First-principles data

Ge<sub>4</sub>La<sub>3</sub>Pt<sub>2</sub>Rh<sub>2</sub> in Immm, no. 71 was studied in r2SCAN, where its bare Drude plasma energy equals 2.81 eV, its minimum principal-axis bare plasma energy ħω_p,min equals 2.38 eV, its lowest plasmon energy ħω_pl equals 13.11 eV, its solar absorptance α<sub>s</sub> (opaque) equals 50 %, its visible light transmission (VLT) through a 10 nm film equals 36 % and its hyperbolic spectral bandwidth Δ(ħω) equals 0.00 eV.
Within HSE06+D3, tetragonal copper metaborate (CuB₂O₄) in I-42d is found to have a ΔE<sub>f</sub> of -2.06 eV atom⁻¹.